Calculated properties

Within r2SCAN with HSE06's shift, SiO$_{2}$–P$_{2}$O$_{5}$–Al$_{2}$O$_{3}$ glass (74.2 mol% SiO$_{2}$, 13.2 mol% P$_{2}$O$_{5}$, 12.6 mol% Al$_{2}$O$_{3}$) (remark: a learned potential made the glass) is found to have a theoretical Tauc optical gap of 7.285 eV and an index of refraction at 633 nm of 1.495. ZrO$_{2}$–Al$_{2}$O$_{3}$ glass (86.4 mol% ZrO$_{2}$, 13.6 mol% Al$_{2}$O$_{3}$) was studied in r2SCAN with HSE06's shift (remark: a learned potential made the glass), where its theoretical Tauc optical gap equals 5.134 eV and its index of refraction at 633 nm equals 2.103. amorphous Si78Y22 oxynitride with 73% N was studied in r2SCAN with HSE06's shift (remark: a learned potential made the glass), where its theoretical Tauc optical gap equals 4.424 eV and its index of refraction at 633 nm equals 2.025. Within r2SCAN with HSE06's shift, Al$_{2}$O$_{3}$–SiO$_{2}$–B$_{2}$O$_{3}$ glass (27.2 mol% Al$_{2}$O$_{3}$, 52.9 mol% SiO$_{2}$, 19.9 mol% B$_{2}$O$_{3}$) (remark: a learned potential made the glass) is found to have a theoretical Tauc optical gap of 6.842 eV and an index of refraction at 633 nm of 1.506. Ga$_{26}$Ge$_{38}$As$_{5}$Se$_{31}$ glass (at.%) was studied in r2SCAN with HSE06's shift (remark: a learned potential made the glass; this method failed a lab check: Tauc gap, between like materials), where its theoretical Tauc optical gap equals 0.823 eV. SiO$_{2}$–Al$_{2}$O$_{3}$–B$_{2}$O$_{3}$–MgO glass (82.6 mol% SiO$_{2}$, 4.3 mol% Al$_{2}$O$_{3}$, 4.3 mol% B$_{2}$O$_{3}$, 8.7 mol% MgO) was studied in r2SCAN with HSE06's shift (remark: a learned potential made the glass), where its theoretical Tauc optical gap equals 7.099 eV and its index of refraction at 633 nm equals 1.476. TiO$_{2}$–La$_{2}$O$_{3}$–GeO$_{2}$–Ta$_{2}$O$_{5}$ glass (61.3 mol% TiO$_{2}$, 17.2 mol% La$_{2}$O$_{3}$, 16 mol% GeO$_{2}$, 5.5 mol% Ta$_{2}$O$_{5}$) was studied in r2SCAN with HSE06's shift (remark: a learned potential made the glass), where its theoretical Tauc optical gap equals 4.367 eV and its index of refraction at 633 nm equals 2.142.